When p-type transport in cadmium(II) selenide (space group R3m) is calculated with r2SCAN with spin–orbit coupling (remark: The undoped crystal's own electrons and holes change the coefficient by 10 μV/K or more up to 10¹⁸ per cm³ at 900 K, and the second set's often at heavier doping and lower temperature too. Those values hang on the gap, and on giving electrons and holes the same relaxation time. r2SCAN usually makes a gap too narrow. HSE06 gives these bands a gap of 1.44 eV), the (PF/τ)_max (300 K) is 5.9 ×10¹⁰ W/(m K² s), the (PF/τ)_max (600 K) is 16 ×10¹⁰ W/(m K² s) and the (PF/τ)_max (900 K) is 32 ×10¹⁰ W/(m K² s).
When Li substituting for Zn (Li_Zn) in Sn2ZnO5 (space group Cmcm) is calculated with r2SCAN with HSE06 band edges, the emission bandwidth at 300 K for electron capture by a center of charge 0 is 0.57 eV.
When Mo2NpLiO8 (space group C2) is calculated with r2SCAN+U, the EFG Vzz (Li) is -0.06 ×10²¹ V/m², the EFG asymmetry (Li) is 0.11, the abs(CQ) for Li is 0.058 MHz and the maximum lithium nuclear quadrupole resonance (NQR) frequency is 0.029 MHz.
When PdCsO6Br (space group P312) (+0.75% biaxial strain in the (11-20) plane) is calculated with vdW-DF-cx, the atomic volume is 16.5 Å^3/atom.
When ReCoBe (space group Imma) is calculated with r2SCAN+DMFT at 600 K with a fixed double counting, the share of the density of states projected onto magnetic ions at the poorer gap edge in dynamical mean-field theory (0 if there is no gap or a wide band sets it) is 0.00 %.
When ZrFeTe2 (space group Pmna) is calculated with r2SCAN+rVV10, the number of electrons in occupied 5p states per Te atom is 4.4 and the occupied Te 5p band center relative to the Fermi level is -3.55 eV.
When Al4Cu2Ag (space group Cmmm) is calculated with PET-OMat-S (machine-learned potential), the lowest zone-centre optic mode frequency (negative when imaginary) is 64.84 cm⁻¹.
We ran HSE06 with spin–orbit coupling on TiMgCu2Se4 (space group I-42m) and found that its σa/τ (undoped, 900 K) is 0.00029 ×10¹⁸ per Ω m s and its σcc/τ at zero doping and T = 900 K is 0.00026 ×10¹⁸ per Ω m s.
When silver bismuthate (space group R-3) is calculated with r2SCAN with spin–orbit coupling (remark: The undoped crystal's own electrons and holes change the coefficient by 10 μV/K or more up to 10²¹ per cm³ at 300 K, up to 10²¹ at 600 K and up to 10²¹ at 900 K, and the second set's often at heavier doping and lower temperature too. Those values, of which some even have their sign reversed, hang on the overlap, and on giving electrons and holes the same relaxation time. r2SCAN can close a real gap. HSE06 gives these bands no gap), the undoped Seebeck coefficient at 300 K in the density-of-states scattering model is -78 uV/K, the undoped Seebeck coefficient at 600 K in the density-of-states scattering model is -67 uV/K and the undoped Seebeck coefficient at 900 K in the density-of-states scattering model is -57 uV/K.
We ran r2SCAN+U shifted to the HSE06 gap on NiCrO4·H2O (space group C2/c) and found that its refractive index at 589 nm at 7° to the c axis is 2.11, its refractive index nb at 589 nm is 2.20 and its index of refraction at 589 nm approximately perpendicular to the bc-plane is 2.30.
When In5Pd6Sc (space group Cmmm) is calculated with r2SCAN, the width of the hyperbolic region is 0.00 eV and the mean interband ε″ (800–2500 nm) is 29.
When Cu3Se2 (space group Imma) is calculated with r2SCAN, the crystallographic density Dx is 6.57 g/cm3, the decomposition energy (negative if stable) is -26 meV/atom, the atomization energy per atom is 3.54 eV per atom and the density of states at the Fermi energy is 0.85 per eV per atom. In the lab, Cu3Se2 (umangite, P-421m) shows a density of 6.59 g/cm³ (X-ray density).
When SrPbV2O8 (space group P-3) is calculated with r2SCAN, the lowest zone-centre optic mode frequency (negative when imaginary) is -54.18 cm⁻¹, the relative permittivity εr (electronic contribution, averaged over directions) is 3.848, the mean long-wavelength refractive index is 1.962 and the signed birefringence (nε − nω) is -0.049.
We ran HSE06 with spin-orbit coupling on InAl3Sb4 (space group Pmn21) and found that its calculated VBM–CBM gap is 1.18 eV.
When CaCl2-type calcium dibromide (space group Pnnm) is calculated with r2SCAN+rVV10, the rms displacement of Ca along the a axis at 298 K is 0.145 angstrom, the √⟨u_b²⟩ of Ca at 298 K is 0.140 angstrom, the r.m.s. amplitude of thermal vibration of Ca along the c-axis at T = 298 K is 0.127 angstrom, the rms displacement of Br along the a axis at 298 K is 0.167 angstrom, the √⟨u_b²⟩ of Br at 298 K is 0.165 angstrom and the r.m.s. amplitude of thermal vibration of Br along the c-axis at T = 298 K is 0.146 angstrom.
When GaIn3Pd4 (space group P4/mmm) is calculated with r2SCAN, the D(EF) is 0.34 per eV per atom.
When Hg3PaTe2Cl6 (space group P21/c) is calculated with r2SCAN+rVV10, the spontaneous magnetization is 0.032 T.
We ran r2SCAN+rVV10 on C11H11CuNO7 (space group P-1) and found that its modulus of rigidity is 10.0 GPa, its Young's modulus E is 26.1 GPa, its Poisson's ratio ν is 0.31, its crystallographic density Dx is 1.94 g/cm3, its bulk modulus B is 16.5 GPa and its universal anisotropy is 4.2.
We ran r2SCAN on AlLi5Si2O8 (space group C2) and found that its distance between the nearest silicon and oxygen atoms is 1.60 angstrom, its distance between the nearest aluminum and oxygen atoms is 1.75 angstrom and its distance between the nearest lithium and oxygen atoms is 1.84 angstrom.
We ran r2SCAN on the (201) surface of TcNi (space group P4/mmm) and found that its surface energy per unit area is 2.68 J m⁻².
When Sn4Pd3IrCa2 (space group P-4m2) is calculated with r2SCAN, the real part of the dielectric function at 633 nm is -10 and the imaginary permittivity ε″ at 633 nm is 13.
When Al2Sr4TlO9 (space group I4/mmm) is calculated with r2SCAN, the total spin moment (SOC included) is 0.23 μB per formula unit.
When negative charge carriers (e⁻) in sodium metathioborate (space group R-3c) is calculated with r2SCAN with spin–orbit coupling, the thermoelectric power at 600 K and a carrier density of 1e+18 cm⁻³ is -762 uV/K, the thermoelectric power at 600 K and a carrier density of 1e+19 cm⁻³ is -564 uV/K, the thermoelectric power at 600 K and a carrier density of 1e+20 cm⁻³ is -365 uV/K and the thermoelectric power at 600 K and a carrier density of 1e+21 cm⁻³ is -162 uV/K.
We ran r2SCAN with spin–orbit coupling on Zn2Na2O3 (space group P21/c) and found that its σ/τ in the direction of maximum conductivity at zero doping and T = 900 K is 0.00040 ×10¹⁸ per Ω m s, its σ2/τ (undoped, 900 K) is 0.00035 ×10¹⁸ per Ω m s and its electrical conductivity divided by relaxation time (undoped, third-best conducting axis, 900 K) is 0.00033 ×10¹⁸ per Ω m s.